1. film of NbB₂ on InAlAs₂(110): r2SCAN with HSE06 band edges (remark: this method failed a lab check: a barrier's change between two contacts on one III–V crystal; this method failed a lab check: a barrier's change between two nitrides or other such compounds on Si or Ge) n-type Schottky barrier height 0.404 eV, p-type Schottky barrier height 0.956 eV
2. Cmcm HfSi₂(010) contact on R3m GeTe(112̄0): r2SCAN+rVV10 with HSE06 band edges (remark: this method failed a lab check: a barrier's change between two metals on one substrate) n-type Schottky barrier height 0.56 eV
3. P6̄m2 WC(101̄1) contact on P2₁/m In₆S₇(001): r2SCAN+rVV10 with HSE06 band edges (remark: this method failed a lab check: a barrier's change between two metals on one substrate) n-type Schottky barrier height 0.108 eV, p-type Schottky barrier height 0.597 eV
4. Fm3̄m TiN(100) contact on R3̄m NaScO₂(101̄4): r2SCAN+rVV10 with HSE06 band edges (remark: this method failed a lab check: a barrier's change between two metals on one substrate) n-type Schottky barrier height 1.77 eV, p-type Schottky barrier height 4.01 eV
5. Fe(110) bonded to polar orthorhombic hafnia-structured ZrO₂(110): r2SCAN+rVV10 with HSE06 band edges n-type Schottky barrier height 1.84 eV
6. Fm-3m Pt(110) on Pnma SrTa2O6(100): r2SCAN+rVV10 with HSE06 band edges (remark: this method failed a lab check: a barrier's change between two metals on one substrate) n-type Schottky barrier height 1.55 eV, p-type Schottky barrier height 3.26 eV
7. TiAl(101) bonded to GaN(101̄0): r2SCAN+rVV10 with HSE06 band edges n-type Schottky barrier height 0.81 eV
8. Rh(001) bonded to SnO₂(110): r2SCAN+rVV10 with HSE06 band edges n-type Schottky barrier height 0.14 eV
9. P6/mmm FeSn(101̄0) contact on Fm3̄m Xe(100): r2SCAN+rVV10 with HSE06 band edges (remark: this method failed a lab check: a barrier's change between two metals on one substrate) n-type Schottky barrier height 3.03 eV, p-type Schottky barrier height 3.94 eV
10. amorphous Sc0.7Zr0.3O1.65 on In2AsP: r2SCAN with hybrid band edges (remark: a learned potential made the glass; this method failed its lab check) conduction-edge offset (barrier for electrons) 2.983 eV, valence-edge offset (barrier for holes) 2.099 eV
11. film of CoSi on Si(110), with interfacial In: r2SCAN with HSE06 band edges (remark: this method failed its lab check) n-type Schottky barrier height 0.61 eV, p-type Schottky barrier height 0.51 eV
12. YRh5 on CdTe(110): r2SCAN with HSE06 band edges (remark: this method failed its lab check) n-type Schottky barrier height 0.04 eV, p-type Schottky barrier height 1.21 eV
13. film of Zr₃In on AlAs(110): r2SCAN with HSE06 band edges (remark: this method failed its lab check) n-type Schottky barrier height 0.56 eV, p-type Schottky barrier height 1.43 eV
14. film of α-FeSi₂ on Si(111), with interfacial Ir: r2SCAN with HSE06 band edges (remark: this method failed its lab check) n-type Schottky barrier height 0.73 eV, p-type Schottky barrier height 0.38 eV
15. film of ZrTe₃ on Si(111): r2SCAN with HSE06 band edges (remark: this method failed its lab check) n-type Schottky barrier height 0.70 eV, p-type Schottky barrier height 0.42 eV
16. film of Os on SiGe(100): r2SCAN with HSE06 band edges n-type Schottky barrier height 0.63 eV, p-type Schottky barrier height 0.40 eV
17. film of Sm on GaN(0001): r2SCAN with HSE06 band edges (remark: this method failed its lab check; 4f levels left out) n-type Schottky barrier height 1.20 eV, p-type Schottky barrier height 1.95 eV
18. Pm-3m ScPt3(111) on Fm-3m CaF2(111), fit 3: r2SCAN+rVV10 with HSE06 band edges (remark: this method failed a lab check: a barrier's change between two metals on one substrate) n-type Schottky barrier height 3.32 eV, p-type Schottky barrier height 6.17 eV
19. film of Hf₃Ge₂ on O-terminated diamond(100): r2SCAN with HSE06 band edges (remark: this method failed its lab check) n-type Schottky barrier height 3.22 eV, p-type Schottky barrier height 2.07 eV
20. Fm3̄m ThP(100) contact on P4₁2₁2 TeO₂(101): r2SCAN+rVV10 with HSE06 band edges (remark: this method failed a lab check: a barrier's change between two metals on one substrate) n-type Schottky barrier height 0.81 eV, p-type Schottky barrier height 3.32 eV
21. Pm-3m HoRh(100) on Pm-3m LaAlO3(100): r2SCAN+rVV10 with HSE06 band edges (remark: this method failed a lab check: a barrier's change between two metals on one substrate; 4f levels left out) n-type Schottky barrier height 1.25 eV, p-type Schottky barrier height 3.62 eV
22. film of Cd on InGaAs₂(110): r2SCAN with HSE06 band edges (remark: this method failed a lab check: a barrier's change between two contacts on one III–V crystal; this method failed a lab check: a barrier's change between two nitrides or other such compounds on Si or Ge) n-type Schottky barrier height 0.11 eV, p-type Schottky barrier height 0.40 eV
23. film of CaGe on Ge(110): r2SCAN with HSE06 band edges n-type Schottky barrier height 0.64 eV, p-type Schottky barrier height 0.01 eV
24. Pm-3m ScAl3(110) on I-42d CuGaS2(101): r2SCAN+rVV10 with HSE06 band edges (remark: this method failed a lab check: a barrier's change between two metals on one substrate) n-type Schottky barrier height 1.16 eV, p-type Schottky barrier height 1.02 eV
25. Fm-3m TiN(100) on P63/mmc BN(0001): r2SCAN+rVV10 with HSE06 band edges (remark: this method failed a lab check: a barrier's change between two metals on one substrate) n-type Schottky barrier height 1.40 eV, p-type Schottky barrier height 4.12 eV
26. CaSi on Cd2SeTe(110): r2SCAN with HSE06 band edges (remark: this method failed a lab check: a barrier's change between two contacts on one III–V crystal; this method failed a lab check: a barrier's change between two nitrides or other such compounds on Si or Ge) n-type Schottky barrier height -0.613 eV, p-type Schottky barrier height 1.71 eV
27. Fm3̄m Au(100) contact on P3m1 CuScS₂(112̄0): r2SCAN+rVV10 with HSE06 band edges (remark: this method failed a lab check: a barrier's change between two metals on one substrate) n-type Schottky barrier height 0.858 eV, p-type Schottky barrier height 0.991 eV
28. Pt₃Sn(111) bonded to TiO2-terminated SrTiO₃(001): r2SCAN+rVV10 with HSE06 band edges n-type Schottky barrier height 0.82 eV
29. P4/mmm NbRu(111) contact on P3̄m1 CaZn₂As₂(101̄1): r2SCAN+rVV10 with HSE06 band edges (remark: this method failed a lab check: a barrier's change between two metals on one substrate) n-type Schottky barrier height 0.87 eV, p-type Schottky barrier height 0.35 eV
30. I4₁md NbAs(101) contact on Pnma SrCaSn(101): r2SCAN+rVV10 with HSE06 band edges (remark: this method failed a lab check: a barrier's change between two metals on one substrate) n-type Schottky barrier height 0.108 eV, p-type Schottky barrier height 0.511 eV
31. V(110) bonded to Zr-terminated SrZrO₃(010): r2SCAN+rVV10 with HSE06 band edges n-type Schottky barrier height 1.17 eV
32. I4/mcm Ta₂Ni(211) contact on P6̄m2 GaSe(0001): r2SCAN+rVV10 with HSE06 band edges (remark: this method failed a lab check: a barrier's change between two metals on one substrate) n-type Schottky barrier height 1.14 eV, p-type Schottky barrier height 0.64 eV